AM05 predicts that Mg2STe in Pmc21 has a unit cell volume of 225.8 Å³ and a number of formula units Z of 2.
r2SCAN meta-GGA gives CrSi35C36 in P3m1 a unit cell volume of 747.4 Å³ and a number of formula units Z of 1.
r2SCAN meta-GGA predicts that Ag5Fe3Al2S10 in Pm has a unit cell volume (20 atoms) of 420.0 Å³ and a volume per atom of 21.00 Å³.
MACE-MPA-0 (machine-learned potential) gives Ge3Se4 in C2/m a unit cell volume (Z = 2) of 331.7 Å³ and a volume per atom of 23.69 Å³.
DFT (PBEsol) gives RuCoNi2Si8 in P4/mmm a unit cell volume (12 atoms) of 159.4 Å³.
r2SCAN meta-GGA predicts that Sn2OF5 in C2/m has a unit cell volume of 457.9 Å³ and a number of atoms in the cell of 32.
PBE0 predicts that TiVF6 in Fm-3m has a unit cell volume (32 atoms) of 483.2 Å³.
PET-OMat-S+D3(BJ) (machine-learned potential) gives InAl3N4 in Cm a unit cell volume of 371.0 Å³ and a number of formula units Z of 4.
MS-PBEl gives Li2TlAsSe2S2 in Fmm2 (remark: doubtful: it relaxed to a cell whose proportions differ from the given one's by over 8%) a unit cell volume of 805.5 Å³ and a number of atoms in the cell of 32.
DFT (PBEsol) predicts that YFeZn5 in P4/mmm (remark: not the ground state) has a unit cell volume (Z = 1) of 118.5 Å³.
DFT (PBE) gives HgSiO3 in C2/m a unit cell volume (Z = 4) of 244.5 Å³.
r2SCAN meta-GGA gives Ba2Pd6Si in Immm a unit cell volume (Z = 2) of 356.0 Å³.
r2SCAN+rVV10 gives KTi2Se4 in P2/m a unit cell volume of 181.4 Å³, a number of atoms in the cell of 7 and a volume per atom of 25.92 Å³.
r2SCAN meta-GGA predicts that B2 FeRh in Pm-3m has a unit cell volume of 26.80 Å³ and a number of atoms in the cell of 2.
DFT (PBE) predicts that Ta2NbSb in Ama2 has a unit cell volume of 297.1 Å³, a number of atoms in the cell of 16 and a volume per atom of 18.57 Å³.
DFT (PBEsol) predicts that KLaRuO4 in I4mm has a unit cell volume of 185.5 Å³ and a number of formula units Z of 2.